Calculated properties

A Co dopant on an In site (Co_In) in zinc-blende InAs (F-43m) was studied in r²SCAN+rVV10, against HSE06's band edges, where its acceptor ionization energy ΔEA from the valence band edge equals 0.12 eV and its deepest defect transition level, from the nearer of the VBM and CBM equals 0.12 eV. A Sc dopant on a Hf site (Sc_Hf) in Hf(CN2)2 (Pbcn) was studied in r²SCAN, against HSE06's band edges, where its acceptor ionization energy ΔEA from the valence band edge equals 0.73 eV, its deepest defect transition level, from the nearer of the VBM and CBM equals 0.73 eV, its defect-related photoluminescence (PL) peak energy equals 2.44 eV and its classical energy barrier to non-radiative capture at the defect equals 2.20 eV. Within a hydrogen-like model (on r²SCAN+rVV10's band mass), a Hg dopant on a Sb site (Hg_Sb) in ScSb3Te6 (R-3m) (remark: a hydrogen-like estimate) is found to have an acceptor ionization energy ΔEA from the valence band edge of 0.00 eV and a deepest defect transition level, from the nearer of the VBM and CBM of 0.00 eV. Within a hydrogen-like model (on r²SCAN+rVV10's band mass), a Cd dopant on an In site (Cd_In) in CuAu-ordered In0.5Ga0.5Sb (remark: a hydrogen-like estimate) is found to have an acceptor ionization energy ΔEA from the valence band edge of 0.02 eV and a deepest defect transition level, from the nearer of the VBM and CBM of 0.02 eV. Within r²SCAN+rVV10, against HSE06's band edges, a Si dopant on a Se site (Si_Se) in CdZn4Te4Se (Imm2) is found to have an acceptor ionization energy ΔEA from the valence band edge of 0.64 eV and a deepest defect transition level, from the nearer of the VBM and CBM of 0.73 eV. Within r²SCAN+rVV10, against HSE06's band edges, an As dopant on a Se site (As_Se) in ordered CdSe0.2S0.8 (R3m) is found to have an acceptor ionization energy ΔEA from the valence band edge of 1.00 eV and a deepest defect transition level, from the nearer of the VBM and CBM of 0.71 eV. A Sb dopant on a Te site (Sb_Te) in ordered CdTe0.5Se0.5 (P-4m2) was studied in r²SCAN+rVV10, against HSE06's band edges, where its acceptor ionization energy ΔEA from the valence band edge equals 0.69 eV, its deepest defect transition level, from the nearer of the VBM and CBM equals 0.66 eV, its defect-related photoluminescence (PL) peak energy equals 0.39 eV and its classical energy barrier to non-radiative capture at the defect equals 0.14 eV. A Sr dopant on a Tm site (Sr_Tm) in Tm2S3 (P21/m) was studied in r²SCAN, against HSE06's band edges (remark: 4f levels left out), where its acceptor ionization energy ΔEA from the valence band edge equals 0.20 eV and its deepest defect transition level, from the nearer of the VBM and CBM equals 0.20 eV. Within r²SCAN, against HSE06's band edges, Cu on Cd's site in CdBe2Se3 (Fdd2) is found to have an acceptor ionization energy ΔEA from the valence band edge of 1.34 eV and a deepest defect transition level, from the nearer of the VBM and CBM of 1.34 eV. A Cr dopant on a Si site (Cr_Si) in Cu2ZnSiTe2Se2 (C2) was studied in r²SCAN, against HSE06's band edges, where its acceptor ionization energy ΔEA from the valence band edge equals 0.83 eV and its deepest defect transition level, from the nearer of the VBM and CBM equals 0.52 eV. B vacancy in zinc-blende BP (F-43m) was studied in r²SCAN+rVV10, against HSE06's band edges, where its acceptor ionization energy ΔEA from the valence band edge equals 0.94 eV and its deepest defect transition level, from the nearer of the VBM and CBM equals 0.94 eV. Within r²SCAN, against HSE06's band edges, an Ag dopant on an In site (Ag_In) in wurtzite InP (P63mc) is found to have an acceptor ionization energy ΔEA from the valence band edge of 0.16 eV and a deepest defect transition level, from the nearer of the VBM and CBM of 0.60 eV.